Computed values

Q: What does PET-MAD-S 1.6 (machine-learned potential) give for ordered InP₀.₂₅As₀.₇₅ (space group Pmm2)?
A: The unit cell volume is 221.7 Å³ and the number of atoms in the cell is 8.

Task: estimate the DFT (r2SCAN) result for SnGeSi₄ (space group P3m1).
Answer: unit cell volume 273.4 Å³ and number of atoms in the cell 12

Task: estimate the DFT (r2SCAN) result for BaAgZnGe₂ (space group I-4m2).
Answer: cell volume V (10 atoms) 223.4 Å³

Q: What does DFT (r2SCAN) give for RaTa2V2O11 (space group R-3m)?
A: The cell volume (hexagonal axes) is 774.7 Å³, the number of atoms in the cell is 48 and the volume per atom is 16.14 Å³.

Task: estimate the DFT (r2SCAN) result for SrRuSi (space group P4/nmm).
Answer: unit cell volume (Z = 2) 153.1 Å³

Task: estimate the DFT (PBEsol) result for Mg₂Pb₂SSe₃ (space group P3m1).
Answer: volume of the unit cell 244.9 Å³ and number of formula units Z 1

Q: What does DFT (r2SCAN) give for MgIn2Se4 (space group P-42m)?
A: The conventional cell volume (Z = 1) is 201.0 Å³.

Task: estimate the DFT (PBEsol) result for AgRuGa (space group Pmmm).
Answer: cell volume (Z = 1) 53.36 Å³ and volume per atom 17.79 Å³

Task: estimate the r²SCAN+U result for Ba₃FeO₅ (space group Fmmm).
Answer: unit cell volume 1245 Å³ and number of formula units Z 8

Task: estimate the DFT (r2SCAN) result for Ag₂ZnSiTe₄ (space group I-4).
Answer: cell volume V (Z = 2) 478.1 Å³ and volume per atom 29.88 Å³

Q: What does PET-OMat-S (machine-learned potential) give for Mg₃ZnSTe₃ (space group R3m)?
A: The volume of the conventional unit cell (hexagonal axes) is 724.7 Å³ and the number of formula units Z is 3.

Q: What does GFN1-xTB (tight binding) give for GeSi₇ (space group Cmm2)?
A: The unit cell volume is 374.1 Å³, the number of formula units Z is 2 and the volume per atom is 23.38 Å³.